We ran r2SCAN on a (103) slab of lithium germanide (LiGe) in I41/amd (terminated by Li2Ge over Ge and LiGe) and found that its tensile surface stress averaged over directions is 0.3 N/m. When a (100) slab of perovskite calcium hafnium sulfide (terminated by 2 S over Ca) is calculated with r2SCAN, the tensile surface stress averaged over directions is 0.6 N/m. We ran r2SCAN on a (10-10) slab of lanthanum ruthenium silicide (LaRu3Si2) in P6/mmm (terminated by a half layer of LaRu over Si) and found that its tensile surface stress averaged over directions is 2.0 N/m. We ran r2SCAN on the (0001) surface of CsNdO2 in P63/mmc (ending in half a plane of Cs over O) and found that its tensile surface stress averaged over directions is 0.6 N/m. When a (100) slab of Ti4NbBi4 intermetallic in I4/m (terminated by Bi over Ti) is calculated with r2SCAN, the tensile surface stress averaged over directions is 0.6 N/m. When a (110) slab of CrB-type strontium monogermanide (terminated by Sr over Ge) is calculated with r2SCAN, the tensile surface stress averaged over directions is 0.9 N/m. When a (10-10) slab of MoAl5 intermetallic in P321 (terminated by Mo3Al17 over Mo4Al16) is calculated with r2SCAN, the tensile surface stress averaged over directions is 0.8 N/m. When the (001) surface of NdIrIn2 in Cmcm (ending in In over NdIr) is calculated with r2SCAN, the tensile surface stress averaged over directions is 1.5 N/m. When a (110) slab of RuRh4Al5 intermetallic in P4/mmm (terminated by RuRh4Al5 over RuRh4Al5) is calculated with r2SCAN, the tensile surface stress averaged over directions is 3.1 N/m. We ran r2SCAN on a (010) slab of Ba6Ge5N2 in Pmmn (terminated by Ge over Ba) and found that its tensile surface stress averaged over directions is 0.4 N/m. When a (110) slab of FeCoGa intermetallic in I4mm (terminated by FeCoGa over FeCoGa) is calculated with r2SCAN, the tensile surface stress averaged over directions is 3.2 N/m. When a (010) slab of MoRu3 intermetallic in Pmmn (terminated by a half layer of Ru over MoRu) is calculated with r2SCAN, the tensile surface stress averaged over directions is 2.3 N/m. We ran r2SCAN+rVV10 on the (10-17) surface of Ca4MgSe5 in R-3m (ending in half a plane of Mg over Se) and found that its tensile surface stress averaged over directions is 0.1 N/m. We ran r2SCAN+U+rVV10 on a (011) slab of MnSb2F12 in P-1 (terminated by F over F and F) and found that its tensile surface stress averaged over directions is 0.3 N/m. We ran r2SCAN+rVV10 on a (100) slab of BaPd2SnBi intermetallic in P21/m (terminated by Sn over Pd) and found that its tensile surface stress averaged over directions is 1.1 N/m. When a (001) slab of PtGeSeS2 in C2/m (terminated by S over Ge) is calculated with r2SCAN+rVV10, the tensile surface stress averaged over directions is 0.1 N/m. We ran r2SCAN on a (010) slab of Sc6SiTe5 in C2/m (terminated by Te over Te and 2 Sc) and found that its tensile surface stress averaged over directions is 1.0 N/m. When the (001) surface of Bi3PS3 in P21/m (ending in S over Bi2P) is calculated with r2SCAN+rVV10, the tensile surface stress averaged over directions is 0.0 N/m. We ran r2SCAN on a (11-20) slab of calcium zinc oxysulfide in P63mc (terminated by CaZnOS over CaZnOS) and found that its tensile surface stress averaged over directions is -0.1 N/m. When a (110) slab of TmAl2 intermetallic in Fd-3m (terminated by a half layer of Al over TmAl) is calculated with r2SCAN, the tensile surface stress averaged over directions is 0.8 N/m. When a (001) slab of CaTaRh2 intermetallic in P4/mmm (terminated by a half layer of Ca over Rh) is calculated with r2SCAN, the tensile surface stress averaged over directions is 2.3 N/m. When a (10-10) slab of hafnium ruthenium germanide (HfRuGe) in P-62m (terminated by Hf over Ge) is calculated with r2SCAN, the tensile surface stress averaged over directions is 4.0 N/m. We ran r2SCAN on a (001) slab of barium zinc phosphide (BaZn2P2) in I4/mmm (terminated by a half layer of Ba over P) (remark: The ionisation energy lies outside the usual range, so it may be wrong) and found that its tensile surface stress averaged over directions is -0.4 N/m. When a (112) slab of lanthanum manganese platinum silicide (La2MnPt3Si4) in P-4m2 (terminated by Pt over Si) is calculated with r2SCAN, the tensile surface stress averaged over directions is 1.3 N/m. When a (100) slab of hafnium titanium nitride (HfTiN2) in P4/mmm (terminated by a half layer of HfN over TiN) is calculated with r2SCAN, the tensile surface stress averaged over directions is 2.2 N/m. We ran r2SCAN on the (21-34) surface of NaSnS2 in R-3m (ending in NaSnS2 over NaSnS2) and found that its tensile surface stress averaged over directions is 0.6 N/m. We ran r2SCAN+rVV10 on the (-111) surface of C4H14Br4N2Pb in P-1 (ending in Br over HBr, 4 H, H2Br, H, C, HBr, N and C2NH3) and found that its tensile surface stress averaged over directions is 0.0 N/m. When a (11-23) slab of Ni2In-type Cu2In (terminated by a half layer of CuIn over Cu) is calculated with r2SCAN, the tensile surface stress averaged over directions is 2.6 N/m. When the (0001) surface of BaLaPt2Zn2 in P-3m1 (ending in half a plane of Ba over Zn) is calculated with r2SCAN, the tensile surface stress averaged over directions is 0.5 N/m. When a (110) slab of antiperovskite Ti3AlN (terminated by a half layer of Ti over TiAlN) is calculated with r2SCAN, the tensile surface stress averaged over directions is 1.2 N/m. We ran r2SCAN+rVV10 on a (10-10) slab of SrAgBi intermetallic in P63/mmc (terminated by Ag (out of AgBi) over Bi (out of AgBi) and 2 Sr) and found that its tensile surface stress averaged over directions is -0.1 N/m. We ran r2SCAN on a (100) slab of UNi4Sn intermetallic in F-43m (terminated by a half layer of U over 2 Ni) and found that its tensile surface stress averaged over directions is 2.6 N/m.